Computed values

the Ba-Mg-Au-Ag compound BaMgAuAg (space group R3m, no. 160) was studied in DFT-HSE06, where its density of states N(E) averaged over approximately EF ± 0.2 eV equals 0.443 states/eV per atom and its mean Fermi speed equals 7.065 10⁵ m/s.
Within DFT-HSE06, La2CrIr3P4 (space group P-4m2) is found to have a density of states N(E) averaged over approximately EF ± 0.2 eV of 0.241 states/eV per atom, a spin polarization P close to the Fermi level of -0.64 % and a maximum local spin moment of 3.373 Bohr magnetons.
the Au-Ga compound AuGa (space group I4₁/amd, no. 141) was studied in DFT-HSE06, where its density of states N(E) averaged over approximately EF ± 0.2 eV equals 0.372 states/eV per atom and its mean Fermi speed equals 9.172 10⁵ m/s.
Ga₄N₂AsSb (space group P3m1, no. 156) was studied in TASK, where its density of states N(E) averaged over approximately EF ± 0.2 eV equals 0.177 states/eV per atom.
Within SCAN, the Ta-W compound Ta₄W₅ (space group P-3m1, no. 164) is found to have a density of states N(E) averaged over approximately EF ± 0.2 eV of 0.536 states/eV per atom.
Within DFT-r2SCAN, a thin film exposing the (110) face of Ta-W-Ru compound Ta₅W₄Ru (thickness ≈ 9 Å, Cu substituted for the outermost Ru) is found to have a density of states N(E) averaged over approximately EF ± 0.2 eV of 0.731 states/eV per atom.
the Ru-Ni-Al compound Ru₂NiAl₄ (space group R-3m, no. 166) was studied in optB86b-vdW, where its density of states N(E) averaged over approximately EF ± 0.2 eV equals 0.461 states/eV per atom.
Within DFT-PBEsol, the Ta-Nb-Pd compound TaNbPd₆ (space group P-6m2, no. 187) (under biaxial strain of +2% in the (11-20) plane) is found to have a density of states N(E) averaged over approximately EF ± 0.2 eV of 0.513 states/eV per atom, a strain energy of 14.94 meV/atom and an avg. in-plane stress (+ = tension) of 7.838 GPa.
the Cr-Mn-Ru compound CrMn₂Ru (space group Fm-3m, no. 225) was studied in OFR2 (remark: doubtful), where its density of states N(E) averaged over approximately EF ± 0.2 eV equals 0.510 states/eV per atom, its mean Fermi speed equals 2.317 10⁵ m/s, its spin polarization P close to the Fermi level equals 76.39 % and its maximum local spin moment equals 3.190 Bohr magnetons.
Within HISS, the (11-20) surface plane of Zr₃Ta₂AlC₂ (zirconium tantalum aluminum carbide) (space group P3m1, no. 156) (6.3 Å thick film) is found to have a density of states N(E) averaged over approximately EF ± 0.2 eV of 0.459 states/eV per atom.
The (110) surface plane of Mn-Co compound Mn₃Co (space group P4/mmm, no. 123) (3.9 Å thick film) was studied in DFT-HSE06, where its density of states N(E) averaged over approximately EF ± 0.2 eV equals 0.352 states/eV per atom, its spin polarization P close to the Fermi level equals -20.72 % and its maximum local spin moment equals 3.857 Bohr magnetons.
Within SG4, the La-Hf-Ga compound LaHf₂Ga₂ (space group I4/mmm, no. 139) is found to have a density of states N(E) averaged over approximately EF ± 0.2 eV of 1.140 states/eV per atom.
the V-Ru compound V₂Ru (space group P-3m1, no. 164) was studied in MS-B86bl, where its density of states N(E) averaged over approximately EF ± 0.2 eV equals 0.529 states/eV per atom.
Within rev-vdW-DF2, the Zr-Ag-Zn compound Zr₃AgZn₂ (space group P4/mmm, no. 123) (+1.6% biaxial strain parallel to (001), zero out-of-plane strain) is found to have a density of states N(E) averaged over approximately EF ± 0.2 eV of 0.708 states/eV per atom.
Within mBEEF, Mo₂S₃ (molybdenum(III) sulfide) (space group P2₁/m, no. 11) (under biaxial strain of +0.75% in the (001) plane) (remark: doubtful: the average over energy may be far from the value at the Fermi level itself, and can even change the other way) is found to have a density of states N(E) averaged over approximately EF ± 0.2 eV of 0.400 states/eV per atom.
Within DFT (LDA), the Rh-Pt compound RhPt₅ (space group C2/m, no. 12) is found to have a density of states N(E) averaged over approximately EF ± 0.2 eV of 1.786 states/eV per atom.